Compound, Symmetry, System, Functional, Remark, Result
LaCO, #12, -, HSE06+BSE, doubtful, binding energy of the lowest direct exciton 0.502 eV; refractive index at 589 nm with excitons 2.207
C10H10Cl2CdN6O2, P-1, at 2 GPa, HSE06+BSE, -, binding energy of the lowest direct exciton 1.837 eV
Fr2KInCl6, #225, -, HSE06+BSE, -, binding energy of the lowest direct exciton 1.316 eV; energy of the lowest bright exciton 4.181 eV; onset of strong absorption (10 per μm) 4.040 eV; reflectance at 589 nm 8.029 %; refractive index at 589 nm 1.791
CsKPbF6, P3m1, -3% biaxial strain in the (0001) plane, HSE06+BSE, -, binding energy of the lowest direct exciton 2.696 eV; energy of the lowest bright exciton 3.514 eV; refractive index at 589 nm with excitons 1.656